We ran r²SCAN+rVV10 on In3 P2 (P3m1) and found that its mass density is 5.17 g/cm3, its E_hull (compound itself excluded from the hull) is 52 meV atom⁻¹, its cohesive energy per atom is 3.24 eV atom⁻¹ and its electronic DOS g(EF) is 0.19 per eV per atom.
We ran r2SCAN on C7 Re10 W2 (R-3m) and found that its mass density is 17.94 g/cm3, its E_hull (compound itself excluded from the hull) is 29 meV atom⁻¹, its cohesive energy per atom is 7.69 eV atom⁻¹ and its electronic DOS g(EF) is 0.21 per eV per atom.